First-principles data

* orthorhombic Mg1 Ni1 Pt2 (#65), +2.25% shear strain between [010] and [100]: PBEsol+DMFT largest screened d-shell local moment in the paramagnetic phase 0.326 μB, largest instantaneous d-electron local moment 1.052 μB, effective mass enhancement 1.678
* trigonal Au2 Co1 In1 Pd1 (#156), -2% uniaxial strain along [0001]: PBEsol+DMFT largest screened d-shell local moment in the paramagnetic phase 1.914 μB, largest instantaneous d-electron local moment 1.988 μB
* hexagonal Au1 C2 Cr4 Ge1 (#187): PBEsol+DMFT largest screened d-shell local moment in the paramagnetic phase 0.503 μB, largest instantaneous d-electron local moment 2.006 μB, effective mass enhancement 1.385
* cubic Ba2 Hf1 Nb1 O6 (#225), +1% biaxial strain in the (111) plane: PBEsol+DMFT largest screened d-shell local moment in the paramagnetic phase 0.425 μB, largest instantaneous d-electron local moment 1.480 μB, effective mass enhancement 1.463
* tetragonal Mg2 Mn1 Zr2 (#139), -2% uniaxial strain along [110]: PBEsol+DMFT largest screened d-shell local moment in the paramagnetic phase 0.249 μB, largest instantaneous d-electron local moment 1.862 μB, effective mass enhancement 1.109
* triclinic Pd1 Pt1 S8 Sn2 (#2), +2.4% biaxial strain in the (100) plane: PBEsol+DMFT largest screened d-shell local moment in the paramagnetic phase 0.020 μB, largest instantaneous d-electron local moment 0.988 μB
* tetragonal Fe1 Li1 P1 (#129), at 1.5 GPa: PBEsol+DMFT largest screened d-shell local moment in the paramagnetic phase 0.257 μB, largest instantaneous d-electron local moment 1.692 μB, effective mass enhancement 1.398
* trigonal C1 V2 (#164): PBEsol+DMFT largest screened d-shell local moment in the paramagnetic phase 0.059 μB, largest instantaneous d-electron local moment 1.771 μB, effective mass enhancement 1.202
* hexagonal Ca1 P1 Rh1 (#194): PBEsol+DMFT largest screened d-shell local moment in the paramagnetic phase 0.062 μB, largest instantaneous d-electron local moment 1.114 μB, effective mass enhancement 1.069
* rhombohedral In1 Mn2 O6 Ta1 (#146): PBEsol+DMFT largest screened d-shell local moment in the paramagnetic phase 4.835 μB, largest instantaneous d-electron local moment 4.852 μB
* tetragonal Al2 Rh1 Ru3 Ti2 (#119): PBEsol+DMFT largest screened d-shell local moment in the paramagnetic phase 0.072 μB, largest instantaneous d-electron local moment 1.524 μB, effective mass enhancement 1.111
* monoclinic Co3 Ni2 V1 (#12): PBEsol+DMFT largest screened d-shell local moment in the paramagnetic phase 0.629 μB, largest instantaneous d-electron local moment 1.891 μB, effective mass enhancement 1.900
* monoclinic Co1 Cr1 Mn2 Ta2 (#12): PBEsol+DMFT largest screened d-shell local moment in the paramagnetic phase 0.353 μB, largest instantaneous d-electron local moment 1.999 μB, effective mass enhancement 1.327
* tetragonal Co1 Si1 Sr1 (#129): PBEsol+DMFT largest screened d-shell local moment in the paramagnetic phase 0.092 μB, largest instantaneous d-electron local moment 1.347 μB, effective mass enhancement 1.130
* L21 TiFe2Sn: PBEsol+DMFT largest screened d-shell local moment in the paramagnetic phase 0.159 μB, largest instantaneous d-electron local moment 1.686 μB, effective mass enhancement 1.536
* rhombohedral Co1 Fe4 In2 (#166), -1.5% uniaxial strain along [0001]: PBEsol+DMFT largest screened d-shell local moment in the paramagnetic phase 2.148 μB, largest instantaneous d-electron local moment 2.508 μB